DFT results

r²SCAN + SOC run on ZrS3 (Cmcm) (remark: The undoped crystal's own electrons and holes change the coefficient by 10 μV/K or more up to 10¹⁸ per cm³ at 900 K, and the second set's often at heavier doping and lower temperature too. Those values hang on the gap, and on giving electrons and holes the same relaxation time. r2SCAN usually makes a gap too narrow. HSE06 gives these bands a gap of 1.82 eV) finished: a-axis Seebeck coefficient αa (undoped, T = 900 K) = -426 μV K⁻¹, thermopower S (undoped, b direction, 900 K) = -458 μV K⁻¹, c-axis Seebeck coefficient αc (undoped, T = 900 K) = -304 μV K⁻¹